FeAlF5 (Immm); r2SCAN+U; 3d-projected electron count per Fe site in the occupied bands 6.1; VBM-referenced center of mass of the occupied Fe 3d partial DOS -3.09 eV; 3p-projected electron count per Al site in the occupied bands 0.5; VBM-referenced center of mass of the occupied Al 3p partial DOS -6.64 eV; 2p-projected electron count per F site in the occupied bands 5.7; VBM-referenced center of mass of the occupied F 2p partial DOS -5.17 eV